Formula & Space group & System & Theory & out-of-plane strain normal to (110) [%] \\
\hline
CoCuTi₄ & P4/mmm, #123 & -0.5% biaxial strain parallel to (110) & DFT-PBEsol & 0.512 \\
plattnerite (O₂Pb) & - & -0.5% biaxial strain parallel to (110) & DFT-r2SCAN & 0.203 \\